Formula, Symmetry, Case, Method, Calculated band gap [eV], expt.
orthorhombic sodium ditungstate, "Cmc21, No. 36", -, HSE, 3.68, -
tetragonal Li5La5Si4N12, "P-4b2, No. 117", -, HSE, 3.54, -
monoclinic indium gallium zinc oxide, "P21/m, No. 11", -, HSE, 2.86, ZnInGaO4 (R-3m): band gap 3.5 eV (single crystal)
tetragonal lithium calcium hydride (Li2CaH4), "I41/amd, No. 141", -, HSE, 3.16, -
rhombohedral lithium iron tin oxide (LiFeSn2O6), "R3, No. 146", spins parallel, HSE, 3.48, -
hexagonal platinum boride (Pt2B), "P63/mmc, No. 194", +1.12% shear strain between [0001] and [11-20], HSE, 0.00, -
trigonal CsGeSbCl6, "P312, No. 149", on the lattice of CsGeSbBr6, evGW0@PBEsol, 4.77, -
tetragonal V5Mn2Zn3 intermetallic, "P4/nmm, No. 129", -, r²SCAN, 0.00, -